Calculated properties

* Sr2PdPt2 in Immm: r²SCAN ħω_ph at 50% of cumulative ρ(77 K) 9.7 meV
* SnInZr$_4$C$_2$ in P$\bar{6}$m2, hexagonal: r²SCAN ħω_ph at 50% of cumulative ρ(77 K) 12 meV
* Ti$_2$Ge$_3$Si in C222$_1$, orthorhombic: r²SCAN ħω_ph at 50% of cumulative ρ(77 K) 18 meV
* CuSmSb$_2$ in P4/nmm, tetragonal: r²SCAN ħω_ph at 50% of cumulative ρ(77 K) 12 meV
* Sn$_7$Ir$_5$ in I4mm, tetragonal: PBEsol + SOC ħω_ph at 50% of cumulative ρ(77 K) 10 meV
* TiZr$_3$N$_4$ in R$\bar{3}$m, rhombohedral: r²SCAN ħω_ph at 50% of cumulative ρ(77 K) 20 meV
* In$_2$Ir$_2$Sr in I4/mmm, tetragonal: PBEsol + SOC ħω_ph at 50% of cumulative ρ(77 K) 7.9 meV
* InAuTi$_4$N$_2$ in P$\bar{6}$m2, hexagonal: r²SCAN ħω_ph at 50% of cumulative ρ(77 K) 10 meV
* Ni$_4$Ge$_3$Si in P2$_1$/m, monoclinic: GGA-PBEsol ħω_ph at 50% of cumulative ρ(77 K) 15 meV
* AlPt$_5$P in P4/mmm, tetragonal: PBEsol + SOC ħω_ph at 50% of cumulative ρ(77 K) 6.9 meV
* CoGa3 in P42/mnm: r²SCAN ħω_ph at 50% of cumulative ρ(77 K) 8.1 meV
* PtLa$_5$Se$_4$ in I4/mmm, tetragonal: PBEsol + SOC ħω_ph at 50% of cumulative ρ(77 K) 9.8 meV
* InHf$_3$ in Pm$\bar{3}$m, cubic: PBEsol + SOC ħω_ph at 50% of cumulative ρ(77 K) 12 meV
* Ga$_3$Pd$_2$Mg$_2$ in C2/m, monoclinic: r²SCAN ħω_ph at 50% of cumulative ρ(77 K) 11 meV
* CaCu5-type Cu$_5$Y: r²SCAN ħω_ph at 50% of cumulative ρ(77 K) 12 meV
* PtLa in Cmcm, orthorhombic: r²SCAN ħω_ph at 50% of cumulative ρ(77 K) 8.2 meV
* Ba3Ga4Si2 in C2/m: r²SCAN ħω_ph at 50% of cumulative ρ(77 K) 8.9 meV
* CaNi2As2 in I4/mmm: r²SCAN ħω_ph at 50% of cumulative ρ(77 K) 7.8 meV
* InTe in Fm-3m: r²SCAN ħω_ph at 50% of cumulative ρ(77 K) 8.6 meV